DFT results

MoPt3 intermetallic (Pmmm)
functional: EAM (force field)
unit-cell volume: 60.97 Å³
number of atoms in the cell: 4

titanium cobalt gallium germanide Ti2Co4GaGe (R-3m)
functional: DFT-r2SCAN
unit cell volume (hexagonal axes): 292.3 Å³
number of formula units Z: 3
volume per atom: 12.18 Å³

titanium ruthenium oxide TiRu3O8 (P2/m)
functional: MACE-MPA-0 (machine-learned potential)
cell volume: 131.6 Å³
number of atoms in the cell: 12

GeIn2O7Si (Cm)
functional: SevenNet-0 (machine-learned potential)
unit cell volume (22 atoms): 284.5 Å³

spinel CdIn2S4
functional: DFT-PBE
unit cell volume: 1337 Å³
number of formula units Z: 8
volume per atom: 23.87 Å³

Al3AsIn3N5 (P3m1)
functional: DFT-r2SCAN
unit cell volume: 177.6 Å³
number of formula units Z: 1

copper tin oxide CuSnO2 (P4/nmm)
functional: PBE+D3(BJ)
cell volume: 115.4 Å³
number of formula units Z: 2

AuScTe2 (I-42d)
functional: DFT-r2SCAN
cell volume (16 atoms): 529.4 Å³

Al2Co2GeSi (Imma)
functional: rev-vdW-DF2
conventional cell volume: 330.6 Å³
number of formula units Z: 4
volume per atom: 13.77 Å³

N2OSnTi2 (I4mm)
functional: MACE-MPA-0 (machine-learned potential)
cell volume (12 atoms): 149.7 Å³
volume per atom: 12.47 Å³

ZrNi4Ru intermetallic (F-43m)
functional: DFT-r2SCAN
conventional cell volume: 303.6 Å³
number of formula units Z: 4
volume per atom: 12.65 Å³

N2NiO6 (P-1)
functional: r²SCAN+U+rVV10
volume of the unit cell: 284.3 Å³
number of atoms in the cell: 27

TiNb2Ru3 (P4/mmm)
functional: DFT-r2SCAN
volume of the conventional unit cell: 91.73 Å³
number of atoms in the cell: 6
volume per atom: 15.29 Å³

ScSbS3 (Pnma)
functional: DFT-r2SCAN
volume of the conventional unit cell (20 atoms): 445.0 Å³

titanium aluminum indium nitride Ti6Al2InN3 (C2/m)
functional: SG4
cell volume V: 320.0 Å³
number of formula units Z: 2

ordered Ba0.5Sr0.5GaF5 (C2)
functional: PET-MAD-S 1.6 (machine-learned potential)
cell volume (28 atoms): 446.4 Å³